DFT results

Q: What does r2SCAN give for barium lanthanum germanide (BaLaGe₂) [Cmcm, no. 63]?
A: The Ba 5d partial density of states at the Fermi level per eV per Ba atom is 0.26, the La 5d partial density of states at the Fermi level per eV per La atom is 0.36, the La 4f partial density of states at the Fermi level per eV per La atom is 0.051, the Ge 4s partial density of states at the Fermi level per eV per Ge atom is 0.007 and the Ge 4p partial density of states at the Fermi level per eV per Ge atom is 0.11.

Task: estimate the r2SCAN result for intermetallic ScPd₆Au₅ [Immm, no. 71].
Answer: Sc 3d partial density of states at the Fermi level per eV per Sc atom 0.25, Pd 4d partial density of states at the Fermi level per eV per Pd atom 0.21 and Au 5d partial density of states at the Fermi level per eV per Au atom 0.094

Task: estimate the r2SCAN result for yttrium nickel germanide (Y₃Ni₂Ge₂) [Immm, no. 71].
Answer: Y 4d partial density of states at the Fermi level per eV per Y atom 0.59, Ni 3d partial density of states at the Fermi level per eV per Ni atom 0.66, Ge 4s partial density of states at the Fermi level per eV per Ge atom 0.020 and Ge 4p partial density of states at the Fermi level per eV per Ge atom 0.49

Task: estimate the r2SCAN result for intermetallic LaPdPt₂ [R3̄m, no. 166].
Answer: La 5d partial density of states at the Fermi level per eV per La atom 0.56, La 4f partial density of states at the Fermi level per eV per La atom 0.059, Pd 4d partial density of states at the Fermi level per eV per Pd atom 0.37 and Pt 5d partial density of states at the Fermi level per eV per Pt atom 0.50